Computed values

| Formula | Space group | System | Functional | Remark | Result |
|---|---|---|---|---|---|
| Na2SrP2S6·8H2O | C2/c, No. 15 | - | r2SCAN+rVV10 | - | field gradient Vzz (Sr) 3.50 ×10²¹ V/m²; field gradient's asymmetry (Sr) 0.63; quadrupole coupling size (Sr) 25.8 MHz; highest NQR line (Sr) 4.17 MHz; field gradient Vzz (P) 0.88 ×10²¹ V/m²; field gradient's asymmetry (P) 0.95 |
| wolframite-type ScNbO4 | P2/c, No. 13 | - | HSE06+BSE | - | binding energy of the lowest direct exciton 0.636 eV; energy of the lowest bright exciton 4.719 eV; refractive index at 589 nm with excitons 2.342 |
| RbTbSe2 | R-3m | on the r2SCAN+rVV10 structure | CAM-B3LYP | 4f levels left out | calculated least direct gap 6.29 eV |
| zinc-blende Si0.5Ge0.5 | - | - | GFN1-xTB (tight binding) | - | hole mass (harmonic mean over directions) 0.207 m_e |
| NaLiRaSnSe4 | I-4, No. 82 | uniaxially strained by +3.6% along [001] | DFT (PBEsol) | - | lowest optical phonon at the zone centre (negative if imaginary) 52.79 cm⁻¹; mean electronic relative permittivity 5.746; long-wavelength refractive index (mean over directions) 2.397; birefringence (extraordinary less ordinary index) -0.012 |
| Mg2ZnO3 | I4/mmm, No. 139 | biaxially strained by -0.5% in the (100) plane | rigid-ion Morse (force field) | - | energy relative to the unstrained cell 0.537 meV/atom; mean in-plane stress, positive in tension -1.823 GPa |
| Pt6Cu5 | P1, No. 1 | - | r2SCAN meta-GGA | - | resistivity times mean free path along worst axis 20.9 ×10⁻¹⁶ Ω m² |
| ZnSO4 | Pnma | (110) surface, ending in O over O, from the bulk band edges | HSE06 hybrid DFT | - | surface ionization energy 9.4 eV |
| MgGa2SiN4 | Pmn21 | - | BSE on r2SCAN | - | linear dichroism of the N K edge 2.06 Mb; depth of the N K edge's first peak under the conduction band by the Bethe-Salpeter equation -1.2 eV |
| Ca3Gd4O9 | R3, No. 146 | - | r2SCAN meta-GGA | - | bulk over shear modulus 2.80; longitudinal sound speed 5.41 km/s; transverse sound speed 2.66 km/s; mean sound speed 2.99 km/s; Debye temperature 356 K; minimum lattice thermal conductivity 0.95 W/(m K) |
| La3Zn2Al4 | C2/m, No. 12 | - | r2SCAN meta-GGA | - | elastic constant (C11) 110 GPa; elastic constant (C12) 38.7 GPa; elastic constant (C13) 21.7 GPa; elastic constant (C22) 144 GPa; elastic constant (C23) 31.4 GPa; elastic constant (C33) 124 GPa |
| Ba2NiPt | R3m, No. 160 | - | r2SCAN+rVV10 | - | formation energy -0.4 eV/atom |
| Ir3Ni2Cu | P3m1, No. 156 | - | LDA (VWN) | - | density of states within about 0.2 eV of the Fermi level 1.319 states/eV per atom |
| NbNiRuIr | Pmmm, No. 47 | - | r2SCAN meta-GGA | - | shear modulus 151 GPa; Young's modulus 385 GPa; Poisson ratio 0.27; density 13.3 g/cm³; hydrostatic bulk modulus 284 GPa; universal anisotropy index 0.48 |
| Sm2O2(CN2) | P-3m1, No. 164 | electron transport | HSE06 hybrid DFT | - | Seebeck coefficient at 900 K (doping 1e+18 per cm³) -683 μV/K; Seebeck coefficient at 900 K (doping 1e+19 per cm³) -486 μV/K; Seebeck coefficient at 900 K (doping 1e+20 per cm³) -297 μV/K; Seebeck coefficient at 900 K (doping 1e+21 per cm³) -142 μV/K |
| Ba4SrAu2O8 | I4/mmm, No. 139 | - | r2SCAN+D4 | - | electron effective mass 0.63 m_e |